First-principles data

When Cr2NbW (Fm-3m) is calculated with PBEsol+DMFT, the linear specific heat coefficient γ is 7.508 mJ/(mol K²). When Al5CoTi2 (P4/mmm) (under an applied pressure of 3 GPa) is calculated with PBEsol+DMFT, the linear specific heat coefficient γ is 19.728 mJ/(mol K²). When Ni2Pd (P-3m1) is calculated with PBEsol+DMFT, the linear specific heat coefficient γ is 74.61 mJ/(mol K²). When Ag3Ba2Ga4Pd (P-4m2) is calculated with PBEsol+DMFT, the linear specific heat coefficient γ is 12.94 mJ/(mol K²). We ran PBEsol+DMFT on Co7Pd (P-6m2) (biaxial ε_∥ = +0.5%, (10-10) plane) and found that its linear specific heat coefficient γ is 137.36 mJ/(mol K²). When NiAuTe (P4/nmm) is calculated with PBEsol+DMFT, the linear specific heat coefficient γ is 4.458 mJ/(mol K²). We ran PBEsol+DMFT on Ti2TaGe6 (C222) and found that its linear specific heat coefficient γ is 7.398 mJ/(mol K²). We ran PBEsol+DMFT on La2LuNi2 (Cmmm) and found that its linear specific heat coefficient γ is 9.370 mJ/(mol K²). When AlCuMn (P4/nmm) is calculated with PBEsol+DMFT, the linear specific heat coefficient γ is 8.073 mJ/(mol K²). We ran PBEsol+DMFT on Cu5NiPt4 (P4/mmm) (fixed Pt4AuCu5 cell) and found that its linear specific heat coefficient γ is 28.41 mJ/(mol K²). When NbCo3NiAg (R3m) (at 2 GPa) is calculated with PBEsol+DMFT, the linear specific heat coefficient γ is 45.534 mJ/(mol K²). We ran PBEsol+DMFT on a sheet of RhNi3Se8 (P-3m1) (2 layers) and found that its linear specific heat coefficient γ is 9.85 mJ/(mol K²). We ran PBEsol+DMFT on the Au2RhSc(100) surface (I-4m2) (thickness t = 4.0 Å) and found that its linear specific heat coefficient γ is 3.800 mJ/(mol K²). When ZrVBi (I4/mmm) is calculated with PBEsol+DMFT, the linear specific heat coefficient γ is 17.058 mJ/(mol K²). We ran PBEsol+DMFT on Y2CoNi3Si4 (P-4m2) (+0.5% biaxial strain in the (100) plane) and found that its linear specific heat coefficient γ is 21.65 mJ/(mol K²). When Co2Ge (Pnma) is calculated with PBEsol+DMFT, the linear specific heat coefficient γ is 20.688 mJ/(mol K²). When Al3CoW4 (Cm) is calculated with PBEsol+DMFT, the linear specific heat coefficient γ is 21.848 mJ/(mol K²). When CrIr3 (Pm-3m) (biaxial ε_∥ = +1.5%, (110) plane) is calculated with PBEsol+DMFT, the linear specific heat coefficient γ is 19.500 mJ/(mol K²). When Y2Rh3Cu (R-3m) is calculated with PBEsol+DMFT, the linear specific heat coefficient γ is 12.552 mJ/(mol K²). When the Ni4Si(110) surface (I4/m) (thickness t = 3.8 Å) is calculated with PBEsol+DMFT, the linear specific heat coefficient γ is 21.725 mJ/(mol K²). We ran PBEsol+DMFT on Ga5LuNi (P4/mmm) and found that its linear specific heat coefficient γ is 5.838 mJ/(mol K²). We ran PBEsol+DMFT on Co2IrZn (P4/mmm) and found that its linear specific heat coefficient γ is 72.36 mJ/(mol K²). When Al5Co4Nb (P4/mmm) is calculated with PBEsol+DMFT, the linear specific heat coefficient γ is 12.31 mJ/(mol K²). When Co3RuY2 (R-3m) (fixed Sc2RuCo3 cell) is calculated with PBEsol+DMFT, the linear specific heat coefficient γ is 27.078 mJ/(mol K²).